Q: What does r2SCAN meta-GGA give for HfAuZn3 (Pnma)?
A: The cell volume V (20 atoms) is 333.8 Å³.

Task: estimate the r2SCAN+D3(BJ) result for ScPd2CuGa2 (P-3m1).
Answer: unit cell volume (6 atoms) 91.18 Å³